Computed values

V3Mn8Ga [P3m1, trigonal] / r²SCAN (remark: metallic, and in good metals electrons carry most of the heat) / ratio of bulk to shear moduli (K/G) 1.13 / vl 4.84 km/s / transverse elastic wave velocity vt 3.09 km/s / average elastic wave velocity vm 3.39 km/s / Debye characteristic temperature 426 K / minimum phonon thermal conductivity 1.1 W/mK
Ba8RhAgAu2 [P2/m, monoclinic] / r²SCAN / rhodium electric field gradient (Vzz) 0.59 ×10²¹ V/m² / EFG asymmetry (Rh) 0.55 / silver electric field gradient (Vzz) 3.51 ×10²¹ V/m² / EFG asymmetry (Ag) 0.55
orthorhombic Ni3Sb / r²SCAN / worst-axis ρ0λ 12.0 ×10⁻¹⁶ Ω m²
RbTlCdI4 [P21/m, monoclinic] / r²SCAN+rVV10 / heat of formation -0.99 eV/atom
Al2BiAs [I-42d], holes / r²SCAN with spin–orbit coupling (remark: The undoped crystal's own electrons and holes change the coefficient by 10 μV/K or more up to 10¹⁸ per cm³ at 900 K, and the second set's often at heavier doping and lower temperature too. Those values hang on the gap, and on giving electrons and holes the same relaxation time. r2SCAN usually makes a gap too narrow. HSE06 gives these bands a gap of 1.08 eV) / highest power factor normalised by the relaxation time at room temperature 5.5 ×10¹⁰ W/(m K² s) / highest power factor normalised by the relaxation time at 600 K 18 ×10¹⁰ W/(m K² s) / highest power factor normalised by the relaxation time at 900 K 33 ×10¹⁰ W/(m K² s)
Fm-3m LaH2(110)/Fd-3m Lu2Sn2O7(110) / r²SCAN+rVV10 (remark: this method failed a lab check: work of separation) / ideal work of separation (W_sep) 2.20 J/m²
MnCuAl [P4/nmm, tetragonal] / r²SCAN (remark: without LO-TO splitting) / top zone-centre optical mode 359 cm-1
Hf3PtCu2 [P-3m1, trigonal] / r²SCAN / D(EF) with spin-orbit interaction 0.82 per eV per atom / atomisation energy per atom including spin-orbit effects 5.61 eV/atom
GaN, N 1s core level, reference: TiN, in space group 225 / r²SCAN / core-level binding energy referenced to the VBM 395.70 eV / BE shift -1.47 eV / initial-state contribution to the core-level shift -2.37 eV / BE shift due to core-hole screening 0.90 eV
VWAl(11-20) slab [P3m1, trigonal], 6.5 Å slab / MACE-MPA-0 (machine-learned potential) / specific surface energy 2.25 J/m²
TiZnGa2 [P4/mmm, tetragonal] / r²SCAN / Re εr at 633 nm wavelength 13 / dielectric loss factor ε″ at 633 nm wavelength 22
Fe4PdAl5 [P4/mmm, tetragonal] / r²SCAN / plasma frequency ωp 3.34 eV / Fermi velocity vF (rms) 3.46 ×10⁵ m/s / electrical resistivity times electron MFP 16.4 ×10⁻¹⁶ Ω m² / ħω_p,min 1.71 eV / ħω_p (max) 3.91 eV / best-axis ρλ 11.9 ×10⁻¹⁶ Ω m²
F-43m SiGe(110) deposited on P-4m2 AlGaAs2(100) [zincblende (110)] / r²SCAN+rVV10 with HSE06 band edges (remark: not checked against measurements) / valence band offset Ev(film) − Ev(substrate) 0.63 eV / conduction band offset Ec(film) − Ec(substrate) -0.11 eV
LaGaOSe2 [Pca21, orthorhombic], Zn_Ga center, sublattice concentration 1/8 / r²SCAN+D3(BJ) / calculated largest energy gap near the Fermi level 2.011 eV / calculated HOMO-LUMO energy gap ΔEHL 0.000 eV
PtIr2 [P-3m1, trigonal] / HISS+SOC / mean atomic volume 14.2 Å³/atom
Co9ZnGa2 [P4/mmm, tetragonal] / GGA-PBEsol / N(E) within ~0.4 eV of EF 1.444 states/eV per atom / spin polarization near EF -73.39 % / largest single-site spin moment (m_max) 1.548 μB
ScRh3 [Pm-3m] / r²SCAN / Re εr at 633 nm wavelength -22 / dielectric loss factor ε″ at 633 nm wavelength 23
SnTe3O8 [Ia-3, cubic], Sn_Te center / r²SCAN with HSE06 band edges (remark: further charges may be stable) / (0/1-) level relative to the valence band maximum 2.49 eV / (0/1-) level's depth below the conduction band minimum 2.16 eV / (1-/2-) level relative to the valence band maximum 2.86 eV / (1-/2-) level's depth below the conduction band minimum 1.79 eV
Zr2Al3 [Fdd2], (100) surface, 7.2 Å film / EAM (force field) / specific surface energy 1.05 J/m²
Dion–Jacobson layered perovskite RbLaNb2O7 [P4/mmm, tetragonal] / r²SCAN / energy above the ground-state hull 20 meV atom⁻¹ / atomization energy per atom 6.49 eV/atom / theoretical density 5.15 g/cm^3
Cu3PSe4 [I-42m, tetragonal], N_Se center / r²SCAN with HSE06 band edges / (0/1-) level relative to the valence band maximum 0.03 eV / (0/1-) level's depth below the conduction band minimum 0.92 eV
Bi3PtO7(110) slab [C2221, orthorhombic], 2 Bi termination above 2 O / r²SCAN / change in distance of the outermost Bi atoms from the slab midplane on relaxation -0.23 angstrom
NaLi2Rh3Te6 [R-3, rhombohedral] / GGA-PBEsol / heat of formation -0.58 eV/atom
C11H19NO5 [P21] / r²SCAN+rVV10 / density of states effective mass for electrons 8.0 m_e / effective density of states in the conduction band at room temperature 5.7e+20 cm^-3 / energy separation to the next conduction band 0.00 eV / density of states effective mass of holes 25 m_e / NV (300 K) 3.1e+21 cm^-3 / VB1–VB2 splitting 0.00 eV